Computed values

Calculations on Lu2InGa3O9 (P63cm) with r2SCAN meta-GGA yield a volume of 11.7 Å³/atom.
With DFT (PBE), we obtain for tetragonal PrIrSi3 (No. 107) a volume of 18.1 Å³/atom.